Cd2Zn3Se4Te in Imm2; PBEsol; formation energy per atom: -0.56 eV atom⁻¹
ordered Sn0.125Ge0.75Si0.125 in #82; r2SCAN; lattice parameter a: 5.754 angstrom; lattice parameter c: 11.50 angstrom; ρ_calc: 5.082 g/cm3; avg. NN distance r_NN: 2.460 angstrom; shortest Ge–X distance (X in the first shell): 2.426 angstrom; maximum first-shell bond length around germanium: 2.611 angstrom
Au5Cr in #38; r2SCAN; cell volume per atom: 17.2 Å³/atom
hexagonal MoS2(0001) on top of rhombohedral ZnPdF6(01-12); r²SCAN+rVV10; work of separation (WoS): 0.29 J/m^2; shortest interatomic distance across the interface: 2.77 angstrom; interface dipole Δ: -2.01 eV